First-principles data

r2SCAN predicts that PWO-III (P2₁/c, monoclinic) has a distance between the nearest tungsten and oxygen atoms of 1.75 angstrom and a distance between the nearest lead and oxygen atoms of 2.38 angstrom.
isotropic Eliashberg theory in r²SCAN gives Zr₄Zn₂O (C2/m, monoclinic) a superconducting transition temperature from isotropic Eliashberg theory of 6.2 K.
HISS predicts that Cu9In2Ge (P4/mmm) has a calculated E_g of 0.00 eV.
r²SCAN+U shifted to the HSE06 gap gives Co₃Mn(PO₄)₄ (Pm, monoclinic) a long-wavelength limit of the optical refractive index n_∞ of 1.99, an electronic contribution to the dielectric constant of 3.97, an index of refraction n for 589 nm light of 2.16, a static electronic birefringence of 0.189, a birefringence Δn at 589 nm of 0.225 and a lowest photon energy with direct absorption coefficient α_dir ≥ 1 μm⁻¹ of 2.34 eV.
SevenNet-l3i5 (machine-learned potential) predicts that MnCo₂InGa₂ (I4/mmm, tetragonal) has a G_H of 37.58 GPa, a VRH-averaged elastic modulus E of 100.1 GPa, a max. Γ phonon freq. (computed cell) of 243.9 cm^-1, an energy relative to the composition-weighted average of MnCo₂Ga₃ and MnCo₂In₃ in their P4/mmm forms of 31.06 meV atom⁻¹, a polycrystalline Poisson's ratio ν (Hill average) of 0.332 and a v_L (polycrystal) of 4.199 km/s.
r²SCAN+rVV10 predicts that In₆GaBi₄ (P-6m2, hexagonal) has an Im ε_inter at ħω = 3 eV of 12 and an Im ε_inter at ħω = 5 eV of 2.7.
r²SCAN with HSE06 band edges predicts that a silicon dopant on a phosphorus site (Si_P) in Cu₂P₇ (C2/m, monoclinic) (Wyckoff position 8j (0.02, 0.25, 0.58), chemical potential limit giving the lowest defect formation energy) has a formation energy with the Fermi level at midgap of 0.86 eV.
r²SCAN+rVV10 predicts that amorphous Si94Y6 oxynitride with 35% N (remark: a learned potential made the glass; this method failed its lab check; its conductivities tend to be low) has a κ_AF(600 K) of 1.27 W m⁻¹ K⁻¹.
r²SCAN+rVV10 predicts that a-Ge₀.₁As₀.₁₇Te₀.₇₃ (remark: a learned potential made the glass) has a mass density (ρ) of 5.490 g/cm^3, a Young modulus of 19.797 GPa, a mean number of nearest neighbours of 2.480, an average bond length of 2.702 angstrom and a ΔE_f of 0.096 eV/atom.
r2SCAN predicts that PaUO₅ (C2/c, monoclinic) has a distance between the nearest protactinium and oxygen atoms of 2.01 angstrom and a distance between the nearest uranium and oxygen atoms of 2.10 angstrom.
PET-OMat-S (machine-learned potential) gives an iridium dopant on a cobalt site (Ir_Co) in Hf₄CoBi₂ (C2/c, monoclinic) (sublattice concentration 1/4) a substitution energy E_sub of -1.25 eV.
r2SCAN gives HfMoAs₄ (Cm, monoclinic) a compression modulus of 128 GPa.